{"formula": "triclinic CuMoC2O4NH5", "sg": "#2", "xc": "DFT-r2SCAN", "conventional cell volume [Å³]": 305.8, "number of formula units Z": 2, "volume per atom [Å³]": 10.92}
{"formula": "NH4K3Na3Tl3Be4InAlF22", "sg": "P1", "xc": "r2SCAN+rVV10", "conventional cell volume [Å³]": 540.1, "number of atoms in the cell": 42}
{"formula": "orthorhombic ScCeSrO4", "sg": "#36", "xc": "r2SCAN+U", "conventional cell volume [Å³]": 409.1, "number of atoms in the cell": 28}
{"formula": "monoclinic Cr2Mo2C3", "sg": "#12", "xc": "DFT-r2SCAN", "conventional cell volume (14 atoms) [Å³]": 148.2}
{"formula": "hexagonal ReMoW2S8", "sg": "#187", "xc": "PBE+D3(BJ)", "conventional cell volume (12 atoms) [Å³]": 207.5}
{"formula": "trigonal Sn4GeS4Se6", "sg": "#156", "xc": "HSE06+D3", "conventional cell volume [Å³]": 368.6, "number of formula units Z": 1}
{"formula": "orthorhombic InNiLa2O6", "sg": "#26", "xc": "r2SCAN+U", "conventional cell volume [Å³]": 1030, "number of atoms in the cell": 80}
{"formula": "rhombohedral MgGeO2", "sg": "#166", "xc": "SevenNet-0 (machine-learned potential)", "conventional cell volume (hexagonal axes, Z = 3) [Å³]": 133.4}
{"formula": "tetragonal ZnHg2Li2", "sg": "#83", "xc": "DFT-r2SCAN", "conventional cell volume [Å³]": 172.8, "number of formula units Z": 2}
{"formula": "cyanochroite (K2Cu(SO4)2·6H2O)", "xc": "r2SCAN+U", "conventional cell volume [Å³]": 645.4, "number of atoms in the cell": 62}
{"formula": "RaGa2SiS6", "sg": "P1", "xc": "DFT-r2SCAN", "conventional cell volume [Å³]": 237.6, "number of formula units Z": 1}
{"formula": "alpha-magnesium hydride", "sg": "#136", "xc": "PET-OMat (a learned potential that was trained on PBE), at its own relaxed structure and not DFT's", "conventional cell volume (6 atoms) [Å³]": 61.32}
{"formula": "monoclinic BiIn2SbSe4", "sg": "#10", "xc": "DFT-r2SCAN", "conventional cell volume [Å³]": 222.6, "number of atoms in the cell": 8}
{"formula": "trigonal AlCaLiSb2", "sg": "#156", "xc": "DFT-HSE06", "conventional cell volume (Z = 1) [Å³]": 131.1}
{"formula": "La2RhCu2", "sg": "Cmcm", "xc": "DFT-r2SCAN", "conventional cell volume [Å³]": 439.8, "number of formula units Z": 4}
{"formula": "tetragonal AlIn2Se4", "sg": "#82", "xc": "DFT-PBEsol", "conventional cell volume (14 atoms) [Å³]": 395.1}